Task: estimate the r²SCAN result for Co2Ti3O8 in C2/m.
Answer: mean distance from the Co site to its 5 nearest neighbours 2.059 Å